DFT results

double perovskite Sr2CoNbO6 in Fm-3m, cubic was studied in r²SCAN+U, where its bulk/shear modulus ratio equals 1.61, its vl equals 7.57 km s⁻¹, its transverse sound velocity equals 4.42 km s⁻¹, its average elastic wave velocity vm equals 4.90 km s⁻¹, its Debye temperature θD equals 642 K and its κ_min equals 1.8 W/(m·K).